DFT results

Q: What does r²SCAN give for La12Cu10O31 [C2]?
A: The net magnetization is 0.0 μB/atom.

Task: estimate the r2SCAN+U result for NiMnAl2O6 [R3].
Answer: net magnetization 0.1 μB/atom